Calculations on CuBS₂ in I4̄2d, No. 122 (temperature: 300, mass of: Cu, mass: 107.9) with Boltzmann equation in PET-MAD, on a structure that the potential relaxed and DFT didn't, with Cu's mass set to 107.9 yield an average κL at room temperature (MLIP, BTE, one element's mass modified) of 10.30 W/(m K), a largest eigenvalue of the κl tensor at room temperature (Peierls–Boltzmann equation, machine-learned force field, mass of one species rescaled) of 11.50 W/(m K), a lattice thermal conductivity along the least conductive direction at room temperature (BTE, machine-learned potential, atomic mass of one element changed) of 9.70 W/(m K), a lattice thermal conductivity anisotropy ratio κ_max/κ_min at room temperature (BTE, machine-learned potential, one element's mass changed) of 1.19, an average isotopically pure lattice thermal conductivity at room temperature (BTE, machine-learning potential, atomic mass of one element changed) of 10.49 W/(m K) and a MLIP-BTE average phonon linewidth normalized by frequency at room temperature with mass substitution on one element of 1.87 %.